* CrFeRu₂ (Amm2, no. 38): r2SCAN with spin–orbit coupling MCA constant 1.51 MJ/m³, magnetocrystalline energy 0.24 meV per magnetic atom